With r2SCAN, we obtain for As1 Cu8 (space group No. 139) a cell volume V of 215.8 Å³ and a number of atoms in the cell of 18.
Calculations on P2 Sb1 Sn1 Sr2 (space group No. 99) with PET-OMat-S (machine-learned potential) yield a cell volume V of 175.6 Å³ and a number of atoms in the cell of 6.